Computed values

Q: What does HSEsol give for stannite-type CdCu<sub>2</sub>GeTe<sub>4</sub>?
A: The cell volume V is 445.1 Å³, the number of atoms in the cell is 16 and the volume per atom is 27.82 Å³.

Q: What does r2SCAN+SOC give for Ir<sub>6</sub>Hf<sub>3</sub>Sc<sub>2</sub>Y (Immm)?
A: The unit cell volume is 419.5 Å³ and the number of atoms in the cell is 24.